CsCaNpCl6 (P-31c, No. 163) / r²SCAN+rVV10 / E_above_hull 88 meV/atom / cohesive energy 4.29 eV atom⁻¹ / theoretical density 3.18 g cm⁻³ / formation energy with SOC -2.472 eV atom⁻¹
W2RhIr (Pmmm, No. 47) / DFT (r2SCAN) / average partial charge on tungsten by Bader partitioning 0.80 e / average partial charge on rhodium by Bader partitioning -0.64 e / average partial charge on iridium by Bader partitioning -0.97 e
Li4Al3Ge3O12Br (P-43n), at 600 K / DFT (r2SCAN) / cubic-to-harmonic force ratio in percent at classical thermal displacements 22 / four-phonon share of heat-carrying phonon scattering in per cent 16 / percentage of lattice thermal conductivity from wave-like tunnelling 20
HfMoS3Te (P3m1), at 0.5 GPa / DFT (r2SCAN) / density of states N(E) averaged over approximately E_F ± 0.2 eV 0.521 states/eV per atom